Task: estimate the r2SCAN meta-GGA result for amorphous Ni70B30 (remark: a learned potential made the glass).
Answer: density 8.061 g/cm³, mean coordination 11.723, mean bond length 2.330 Å and formation energy -0.151 eV/atom

Q: What does LAK give for ordered Zr0.5Ti0.5PtSi in P-4m2?
A: The mean electron mass is 0.57 electron masses.

Q: What does r2SCAN+U+rVV10 give for TlCaTiBr6 in C2/c?
A: The volume is 33.5 Å³ per atom.

Q: What does r2SCAN+U give for LiNi(SO4)2 in P1?
A: The other spins edge below the valence band top is 0.15 eV and the other spins edge above the conduction band bottom is 0.03 eV.

Task: estimate the r2SCAN meta-GGA result for Zr2TeSe in P4mm.
Answer: field gradient Vzz (Te) 16.2 ×10²¹ V/m², field gradient's asymmetry (Te) 0.00, field gradient Vzz (Se) 1.83 ×10²¹ V/m² and field gradient's asymmetry (Se) 0.00

Q: What does r2SCAN meta-GGA give for K3Cr(O2)4 (potassium tetraperoxochromate(V)) in I-42m?
A: The other spins edge below the valence band top is 0.01 eV and the other spins edge above the conduction band bottom is 0.04 eV.

Q: What does r2SCAN+rVV10 give for KOsCl6 in C2/c?
A: The Neel temperature is 45 K, the mean field temperature is 68 K, the Curie Weiss temperature is -102 K, the magnon bandwidth is 14 meV, the fastest magnon speed is 9.1 km/s and the slowest magnon speed is 3.2 km/s.

Task: estimate the HSE06 hybrid DFT result for Tl2MgNiF6 in Fm-3m.
Answer: computed least direct gap 4.72 eV and computed band gap with spin-orbit coupling 4.66 eV

Q: What does rev-vdW-DF2 give for Al2NP in Pmma (remark: without LO-TO splitting)?
A: The top optical phonon is 747 cm⁻¹.

Q: What does r2SCAN with HSE06 band edges give for the diamond (001)/Na interface (remark: this method failed its lab check)?
A: The electron barrier is 3.90 eV and the hole barrier is 1.39 eV.

Task: estimate the vdW-DF3-opt2 result for a nanosheet of ordered HfSe0.5Te1.5 in Pm (2L).
Answer: work function 5.00 eV

Task: estimate the r2SCAN meta-GGA result for Ca2Zn3Al4Sn in P-4m2.
Answer: interband ε2 (0.5 eV) 32, interband ε2 (0.75 eV) 25, interband ε2 (1 eV) 26, interband ε2 (1.25 eV) 19, interband ε2 (1.5 eV) 23 and interband ε2 (2 eV) 34

Q: What does r2SCAN meta-GGA give for Y3ScIr4 in P4/mmm (remark: metallic, and in good metals electrons carry most of the heat)?
A: The bulk over shear modulus is 2.75, the longitudinal sound speed is 4.32 km/s, the transverse sound speed is 2.14 km/s, the mean sound speed is 2.40 km/s, the Debye temperature is 267 K and the minimum lattice thermal conductivity is 0.67 W/(m K).

Q: What does r2SCAN meta-GGA give for Y4Ti3GeO14 in R-3m?
A: The rms displacement at 298 K (Y, c) is 0.081 Å, the rms displacement at 298 K (Y, perpendicular to c) is 0.101 Å, the rms displacement at 298 K (Ti, c) is 0.066 Å, the rms displacement at 298 K (Ti, perpendicular to c) is 0.081 Å, the rms displacement at 298 K (Ge, c) is 0.053 Å and the rms displacement at 298 K (Ge, perpendicular to c) is 0.056 Å.

Q: What does r2SCAN meta-GGA give for the (110) MoSi2-type OsAl2 surface?
A: The surface energy is 2.18 J/m².

Q: What does HSE06 hybrid DFT give for S (sulfur) in Pm-3m?
A: The bulk modulus is 98 GPa.
Experimentally, S (orthorhombic, Fddd) has a bulk modulus of 7.7 GPa.